First-principles data

| formula | space group | theory | result |
|---|---|---|---|
| indium monoselenide | C2/m, no. 12 | PET-MAD-S 1.6+D3(BJ) (machine-learned potential) | unit cell volume 215.5 Å³; number of atoms in the cell 8; volume per atom 26.94 Å³ |
| Ce2CuGe | Pmn21, no. 31 | r2SCAN | unit cell volume (8 atoms) 199.0 Å³ |
| W3Mo2 | Fmmm, no. 69 | PET-MAD-S 1.6 (machine-learned potential) | unit cell volume 318.0 Å³; number of formula units Z 4 |
| Ga2Al2PSbAs2 | Fmm2, no. 42 | PET-OMat-S (machine-learned potential) | unit cell volume 779.3 Å³; number of formula units Z 4; volume per atom 24.35 Å³ |
| HfWPt4 | Pmmm, no. 47 | HSE06 | unit cell volume (Z = 1) 95.03 Å³ |
| Hf2WC2N | Imm2 | PET-MAD-S 1.6 (machine-learned potential) | unit cell volume 138.2 Å³; number of formula units Z 2 |
| NbO2 | Fm-3m | vdW-DF3-opt2 | unit cell volume (Z = 4) 123.2 Å³ |
| MgCu3S2Te2 | C2, no. 5 | SevenNet-0 (machine-learned potential) | unit cell volume (16 atoms) 355.7 Å³ |
| LaWN3 | P21/m | PBEsol | unit cell volume 164.1 Å³; number of formula units Z 2 |
| V2FeS4 | Pm | r2SCAN | unit cell volume 227.3 Å³; number of formula units Z 2 |
| Ba4PoTe3 | Pm-3m, no. 221 | optB86b-vdW | unit cell volume 345.8 Å³; number of formula units Z 1 |
| NiPdSn8 | C222 | r2SCAN | unit cell volume 467.6 Å³; number of atoms in the cell 20 |
| Al2Ga3NP4 | C2 | HSE06 | unit cell volume 360.0 Å³; number of formula units Z 2 |
| MgCdZn2Te4 | Cm, no. 8 | PBE | unit cell volume 517.3 Å³; number of formula units Z 2 |
| Cd4SiSe6 | Cc | r2SCAN+rVV10 | unit cell volume (Z = 4) 1146 Å³ |
| Sc6Ni2In | Immm, no. 71 | r2SCAN | unit cell volume 737.6 Å³; number of formula units Z 4 |
| D022 NbAl3 | I4/mmm | MS0 | unit cell volume (Z = 2) 126.4 Å³ |
| Y3Al2N5 | Immm, no. 71 | PBEsol | unit cell volume 245.4 Å³; number of formula units Z 2 |
| Nb6Cr4Fe7C5 | C2/m, no. 12 | PBE | unit cell volume (44 atoms) 507.3 Å³ |
| Ti5Ru6Sb | Immm, no. 71 | PBEsol | unit cell volume (24 atoms) 346.5 Å³ |
| NbCoSi | P4/nmm, no. 129 | PBEsol | unit cell volume 79.47 Å³; number of formula units Z 2 |
| LaAu3C3 | P3m1, no. 156 | r2SCAN | unit cell volume 986.2 Å³; number of atoms in the cell 56 |
| SrCaHf2O6 | Fm-3m | MACE-MPA-0 (machine-learned potential) | unit cell volume 560.1 Å³; number of atoms in the cell 40; volume per atom 14.00 Å³ |
| In2GaP2As | I-4m2, no. 119 | GFN1-xTB (tight binding) | unit cell volume 302.2 Å³; number of formula units Z 2 |